Computed values

When RbZnIBr2 (space group P21/m) is calculated with r2SCAN+rVV10, the energy separation between the two highest valence bands is 0.00 eV.